crystal, space group, theory, result
CsCdAs, P63/mmc, r2SCAN meta-GGA, density 5.03 g/cm^3; ΔE vs. competing phases 22 meV atom⁻¹; energy of cohesion 2.07 eV per atom
UGa3, Pm-3m, r2SCAN meta-GGA, "RMS Fermi velocity vF,rms 6.80 10⁵ m/s"